DFT results

Formula  Space group  Method  Magnetic moment [μB/atom]
NaLi3WO5  P21  r2SCAN  0.00